DFT results

tetragonal NbPdCu (#107) by r²SCAN => E_form -0.13 eV per atom
orthorhombic SiSe (#36), 2D slab, 1 layer thick by rVV10 => hole effective mass (harmonic mean over directions) 1.099 m_0
orthorhombic TiPt5 (#65) by GGA-PBEsol => min. optical phonon freq. at Γ (imag. as negative) 97.12 cm^-1
orthorhombic Ag2Te3 (#43), [001], [100] shear strain component = +5.4% by MGGAC => calculated bandgap 0.44 eV
Ag3Zn4In (Pmma) by r²SCAN => real permittivity ε′ at 633 nm -25, optical dielectric constant (imaginary part, 633 nm) 27
ZrGeSeTe3 (Cmc21), sheet, 2 layers by HSE06+D3 => cleaving energy 0.26 J m-2
triclinic ordered Zr0.75Ti0.25Mn2 (#1) by r²SCAN => rigidity modulus 72.4 GPa, modulus of elasticity 167 GPa, Poisson ratio 0.16, density 6.56 g/cc, bulk modulus 80.8 GPa, universal anisotropy index A^U 0.06
monoclinic ZrNbTe4 (#12), 2D slab, 1 layer thick by rVV10 => E_vac − EF 4.76 eV
a-HfO2-SiO2-ZrO2 (molar ratio 52:25:23) by r2SCAN+rVV10 (remark: a learned potential made the glass) => density 6.748 g/cc, modulus of elasticity 117.753 GPa, average coordination number of the cations 5.820, average bond distance 2.034 Å, formation energy per atom (E_form) -3.498 eV per atom
Zn2SeS (P3m1), Mn on Zn's site, site 1b at 1/3 2/3 0.48 by r2SCAN with HSE06 band edges => unpaired-electron count n_unp at a net charge of 0 5
triclinic BaBi6O4(PO4)4 (#2), temperature: 300 K by r²SCAN => lattice contribution to the thermal conductivity parallel to a 1.0 W m⁻¹ K⁻¹, LTC along the b-axis 0.79 W m⁻¹ K⁻¹, LTC along the c-axis 0.86 W m⁻¹ K⁻¹
monoclinic Fe3Cl8 (#12) by r2SCAN+U+rVV10 => nearest-neighbour bond length d(Fe–Cl) 2.15 Å
LiSrScF6 (P-31c) by r²SCAN => modulus of the strontium nuclear quadrupole coupling e²Qq/h 21.1 MHz, highest-frequency Sr NQR line 3.52 MHz, Vzz(Sc) 0.87 ×10²¹ V/m², EFG asymmetry (Sc) 0.00, modulus of the scandium nuclear quadrupole coupling e²Qq/h 4.63 MHz, highest-frequency Sc NQR line 0.991 MHz
GaSb(111)A/MoSe2(0001) interface by r2SCAN+rVV10 => work per unit area to separate the interface into two free surfaces 0.34 J m-2, minimum interfacial distance 3.35 Å, interface dipole (ID) -0.05 eV
trigonal ZnAl2 (#164) by r²SCAN => E_form 0.02 eV per atom
monoclinic ordered MgSnAs0.5P1.5 (#5), free holes by r2SCAN + SOC => maximum power factor divided by relaxation time at 300 K 14 ×10¹⁰ W/(m K² s), maximum power factor divided by relaxation time at 600 K 43 ×10¹⁰ W/(m K² s), maximum power factor divided by relaxation time at 900 K 69 ×10¹⁰ W/(m K² s)